First-principles data

According to BLYP, C1b MnPtSb has a total magnetic moment of 4.01 μB/formula unit.